Computed values

## tetragonal Sc₃ZrO (P4/mmm)
Meep, on r2SCAN results
wire-grid polarization extinction ratio (PER) at 193 nm: 10.7 dB
transmittance of the wire-grid polarizer at 193 nm: 23 %